* C8H28Cu2N12O6S6 (space group P-1, #2): r²SCAN+rVV10 hole effective mass along the a axis 23 mₑ
* LaCeBeN3 (space group P21/m, #11): r²SCAN hole effective mass at 5 degrees from the crystallographic a direction 0.73 mₑ, hole effective mass m_h* at 5° from the (001) normal 2.1 mₑ, hole effective mass along b 2.5 mₑ
* Bi2Sn6Se9 (space group Cmcm, #63): r²SCAN+rVV10 hole effective mass along the a axis 0.19 mₑ, hole effective mass along b 0.35 mₑ, hole mass parallel to the c-axis 0.88 mₑ
* BaTbAgS3 (space group C2/m, #12): r²SCAN+rVV10 hole effective mass along b 0.38 mₑ, hole mass parallel to the c-axis 0.74 mₑ, m_h* normal to the bc plane 17 mₑ